Al2Cd15Ca2Si6O32 in P-1, V_Cd×, Cd-rich
functional: r²SCAN
ΔE_f: 4.52 eV

ordered In0.1Al0.9Sb in P1, In_Al× (site 4 of 9), 40-atom cell, from the pure elements
functional: PET-OMat-S (machine-learned potential)
ΔE_f: 0.15 eV

Sn5Ge3Si4 in P3m1, Ge_Si× (site 1 of 4), 36-atom cell, from the pure elements
functional: vdW-DF2
remark: doubtful: it includes the strain energy of another functional's geometry
ΔE_f: 0.00 eV

Zn3Cd3S2Se4 in P3m1, Cd_Zn× (next to 3 S and 1 Se), 48-atom cell, from the pure elements
functional: r2SCAN+D4
ΔE_f: 0.01 eV